First-principles data

At the HSEsol level, cattierite (cobalt disulfide) (remark: in the listed cell's axes, as a mean over any domains of the calculated Pbca structure) shows an elastic constant C11 of 251 GPa, an elastic constant C12 of 45.6 GPa, an elastic constant C13 of 45.6 GPa, an elastic constant C33 of 251 GPa, an elastic constant C44 of 83.0 GPa and an elastic constant C66 of 83.0 GPa.